{"compound": "AuPdIn", "space_group": "P63/mmc", "method": "DFT (PBEsol)", "volume of the conventional unit cell (Z = 2) [Å³]": 103.5}
{"compound": "monoclinic Y3Lu5O4 (yttrium lutetium oxide)", "space_group": "C2, No. 5", "method": "r²SCAN+D3(BJ)-ATM", "volume of the conventional unit cell (24 atoms) [Å³]": 450.2, "volume per atom [Å³]": 18.76}
{"compound": "rhombohedral B2LiO6Sb", "space_group": "R-3, No. 148", "method": "hybrid DFT (HSE06)", "volume of the conventional unit cell (hexagonal axes, 30 atoms) [Å³]": 290.4}
{"compound": "rhombohedral SrMnF6 (strontium manganese fluoride)", "space_group": "R-3m, No. 166", "method": "PET-OMat-S (machine-learned potential)", "volume of the conventional unit cell (hexagonal axes) [Å³]": 314.9, "number of atoms in the cell": 24}
{"compound": "monoclinic AlAsIn5NSb4", "space_group": "Pm, No. 6", "method": "DFT (r2SCAN)", "volume of the conventional unit cell [Å³]": 349.8, "number of atoms in the cell": 12, "volume per atom [Å³]": 29.15}
{"compound": "Mo3N2", "space_group": "R-3c", "method": "PET-OMat-S (machine-learned potential)", "volume of the conventional unit cell (hexagonal axes, Z = 6) [Å³]": 342.8}
{"compound": "monoclinic EuY2Te4 (europium yttrium telluride)", "space_group": "P2/m, No. 10", "method": "r²SCAN+rVV10", "volume of the conventional unit cell [Å³]": 246.6, "number of formula units Z": 1}
{"compound": "simple cubic antimony", "method": "PET-MAD-S 1.6 (machine-learned potential)", "volume of the conventional unit cell (1 atom) [Å³]": 29.27}
{"compound": "Mg2Pt", "space_group": "P4/mmm", "method": "DFT (r2SCAN)", "volume of the conventional unit cell [Å³]": 60.18, "number of atoms in the cell": 3, "volume per atom [Å³]": 20.06}
{"compound": "AgAuS2", "space_group": "C2/m", "method": "HSE06+D3(BJ)", "volume of the conventional unit cell [Å³]": 157.6, "number of formula units Z": 2}
{"compound": "β-bismuth ferrite", "space_group": "Pnma, No. 62", "method": "r²SCAN+U", "volume of the conventional unit cell [Å³]": 240.4, "number of atoms in the cell": 20, "volume per atom [Å³]": 12.02}
{"compound": "tetragonal Ti2Sn3O10 (titanium tin oxide)", "space_group": "P-42_1m, No. 113", "method": "DFT (PBE)", "volume of the conventional unit cell [Å³]": 354.4, "number of formula units Z": 2}
{"compound": "cubic Zr3AlO (zirconium aluminum oxide)", "space_group": "Pm-3m, No. 221", "method": "DFT (r2SCAN)", "volume of the conventional unit cell (Z = 1) [Å³]": 87.35}
{"compound": "Rb2CdPb", "space_group": "Cmcm", "method": "DFT (r2SCAN)", "volume of the conventional unit cell [Å³]": 687.9, "number of atoms in the cell": 16}
{"compound": "orthorhombic AgCO3", "space_group": "Cmcm, No. 63", "method": "DFT (r2SCAN)", "volume of the conventional unit cell [Å³]": 272.8, "number of formula units Z": 4, "volume per atom [Å³]": 13.64}
{"compound": "SrCaF4", "space_group": "P21/m", "method": "DFT (r2SCAN)", "volume of the conventional unit cell [Å³]": 162.1, "number of formula units Z": 2}
{"compound": "tetragonal GaIn2PSb2", "space_group": "I-4m2, No. 119", "method": "DFT (r2SCAN)", "volume of the conventional unit cell (Z = 2) [Å³]": 357.4, "volume per atom [Å³]": 29.78}
{"compound": "hexagonal SrAg5 intermetallic", "space_group": "P6/mmm, No. 191", "method": "DFT (PBE)", "volume of the conventional unit cell (6 atoms) [Å³]": 134.0}
{"compound": "rhombohedral Sc3MgIr4 intermetallic", "space_group": "R-3m, No. 166", "method": "DFT (r2SCAN)", "volume of the conventional unit cell (hexagonal axes) [Å³]": 386.2, "number of atoms in the cell": 24}
{"compound": "triclinic Ag2GeHgSSe2Te", "space_group": "P1, No. 1", "method": "SG4", "volume of the conventional unit cell [Å³]": 206.4, "number of atoms in the cell": 8}
{"compound": "MgHgCd2Se4", "space_group": "I-42m", "method": "r²SCAN+rVV10", "volume of the conventional unit cell [Å³]": 446.4, "number of formula units Z": 2}
{"compound": "rhombohedral BaSnTe2 (barium tin telluride)", "space_group": "R-3m, No. 166", "method": "DFT-LDA", "volume of the conventional unit cell (hexagonal axes) [Å³]": 428.2, "number of formula units Z": 3}
{"compound": "cubic CrZn12 intermetallic", "space_group": "Im-3, No. 204", "method": "r²SCAN+rVV10", "remark": "not the ground state", "volume of the conventional unit cell (Z = 2) [Å³]": 382.9}
{"compound": "orthorhombic Al2As3In2Sb", "space_group": "Fmm2, No. 42", "method": "HSE03", "volume of the conventional unit cell (32 atoms) [Å³]": 867.0, "volume per atom [Å³]": 27.09}